formula & space group & case & method & (PF/τ)_max (300 K) [×10¹⁰ W/(m K² s)] & (PF/τ)_max (600 K) [×10¹⁰ W/(m K² s)] & (PF/τ)_max (900 K) [×10¹⁰ W/(m K² s)] \\
\hline
SiPO₅H & C2/c, No. 15 & n-type carriers & HSE06 with spin–orbit coupling & 2.9 & 8.0 & 14 \\